DFT results

| formula | space group | system | theory | mean electronic dielectric constant ε∞ | directionally averaged long-wavelength refractive index |
|---|---|---|---|---|---|
| SrCa4O5 | C2/m | -0.8% biaxial strain in the (001) plane | r²SCAN+D4 | 3.534 | 1.880 |
| CaTlSbBr₂Cl₄ | C2 | - | PBEsol | 3.868 | 1.967 |
| MgCdS2 | P1 | - | r2SCAN | 4.764 | 2.183 |